strontium subnitride (Sr2N) [R-3m, No. 166] by rev-vdW-DF2 -> volume of the unit cell (hexagonal axes) 266.2 Å³, number of atoms in the cell 9
AgTi [P4/mmm, No. 123] by rev-vdW-DF2 -> volume of the unit cell 33.67 Å³, number of formula units Z 1, volume per atom 16.84 Å³
Br6Cu2V [C2/c, No. 15] by r2SCAN+U+rVV10 -> volume of the unit cell 944.3 Å³, number of atoms in the cell 36, volume per atom 26.23 Å³
GeSi5 [P3m1, No. 156] by GFN1-xTB (tight binding) -> volume of the unit cell (6 atoms) 134.0 Å³, volume per atom 22.33 Å³
vanadium dioxide (VO2) [P2_1/c, No. 14] by DFT-r2SCAN -> volume of the unit cell (Z = 6) 175.0 Å³
Au2Cu8Pt [Immm, No. 71] by DFT-r2SCAN -> volume of the unit cell (22 atoms) 298.3 Å³, volume per atom 13.56 Å³
Al2CaZn [R-3m, No. 166] by r2SCAN+D3(BJ)+SOC -> volume of the unit cell (hexagonal axes) 258.3 Å³, number of atoms in the cell 12, volume per atom 21.53 Å³
silicon disulfide (SiS2) [I4/mcm, No. 140] by PET-OMat-S (machine-learned potential) -> volume of the unit cell 217.6 Å³, number of atoms in the cell 12, volume per atom 18.13 Å³
Li2AuNiO4 [I-4m2] by DFT-PBE -> volume of the unit cell (16 atoms) 157.7 Å³
trirutile magnesium tantalate by DFT-r2SCAN -> volume of the unit cell 204.8 Å³, number of formula units Z 2
Al6LiSc [Fm-3m, No. 225] by PET-OMAD-S (machine-learned potential) -> volume of the unit cell (32 atoms) 530.4 Å³, volume per atom 16.57 Å³
omega-Zr [P6/mmm] by DFT-r2SCAN -> volume of the unit cell 69.42 Å³, number of atoms in the cell 3, volume per atom 23.14 Å³
C4Ce2FLi3O12 [P6_3/mmc, No. 194] by SevenNet-0 (machine-learned potential) -> volume of the unit cell 495.9 Å³, number of atoms in the cell 44, volume per atom 11.27 Å³
Fe2Ni11O14 [P-1, No. 2] by r2SCAN+U -> volume of the unit cell (27 atoms) 255.7 Å³, volume per atom 9.470 Å³
Pd9AuSb2 [P4/mmm] by DFT-r2SCAN -> volume of the unit cell 191.9 Å³, number of formula units Z 1
Co2Ge3S3 [R-3, No. 148] by DFT-r2SCAN -> volume of the unit cell (hexagonal axes) 777.1 Å³, number of formula units Z 6